According to RPA, on RPBE's structures, a (1 1 0) slab of Ga2AuTm in Cmcm has an adsorption energy of CO in the RPA of -0.64 eV.